DFT results

Task: estimate the DFT-r2SCAN result for hexagonal SnSr3O4 (P63mc).
Answer: volume of the unit cell 276.8 Å³ and number of formula units Z 2

Task: estimate the PET-MAD-S 1.6 (machine-learned potential) result for Pb3MgZnSn3S8 (Cm).
Answer: conventional cell volume 761.6 Å³ and number of atoms in the cell 32

Task: estimate the r²SCAN+rVV10 result for rhombohedral NiFeO3H (R3m).
Answer: unit cell volume (hexagonal axes) 166.3 Å³ and number of formula units Z 3

Q: What does MACE-MPA-0+D3(BJ) (machine-learned potential) give for monoclinic Zn4CdMg3O8 (Pm)?
A: The volume of the conventional unit cell is 200.1 Å³ and the number of atoms in the cell is 16.

Task: estimate the DFT-PBEsol result for orthorhombic Pb2Nb (Fddd).
Answer: unit cell volume (48 atoms) 1134 Å³

Q: What does DFT-PBEsol give for hexagonal LuTaS2 (P-6m2)?
A: The unit cell volume is 80.81 Å³ and the number of formula units Z is 1.

Task: estimate the DFT-r2SCAN result for LiNbO3-type InFeO3.
Answer: cell volume V (hexagonal axes, 30 atoms) 338.7 Å³

Q: What does PET-OMat-S+D3(BJ) (machine-learned potential) give for CsSiS3 (P-1)?
A: The volume of the conventional unit cell is 275.3 Å³ and the number of formula units Z is 2.

Q: What does BEEF-vdW give for tetragonal Li5PS (P4/mmm)?
A: The unit-cell volume is 98.01 Å³ and the number of atoms in the cell is 7.

Task: estimate the r²SCAN+rVV10 result for rhombohedral HgCaBr2 (R-3m).
Answer: unit-cell volume (hexagonal axes, Z = 3) 411.8 Å³

Task: estimate the DFT-r2SCAN result for tetragonal Ni9Hf2Mg (P4/mmm).
Answer: unit cell volume 147.6 Å³, number of formula units Z 1 and volume per atom 12.30 Å³

Q: What does revPBE give for rhombohedral MgHgPb3Te5 (R3m)?
A: The cell volume V (hexagonal axes) is 1004 Å³ and the number of formula units Z is 3.

Q: What does r²SCAN+rVV10 give for cubic Sc3Se3S (I4132)?
A: The conventional cell volume is 1215 Å³, the number of atoms in the cell is 56 and the volume per atom is 21.69 Å³.

Task: estimate the DFT-r2SCAN result for tetragonal AgPd4Ba2Sb3 (P-4m2).
Answer: unit cell volume 239.6 Å³, number of atoms in the cell 10 and volume per atom 23.96 Å³

Q: What does DFT (LDA) give for rhombohedral CSi3 (R3m)?
A: The conventional cell volume (hexagonal axes) is 167.7 Å³, the number of atoms in the cell is 12 and the volume per atom is 13.97 Å³.

Task: estimate the DFT-PBEsol result for MgCdTeSe (Cc).
Answer: cell volume V 483.9 Å³ and number of formula units Z 4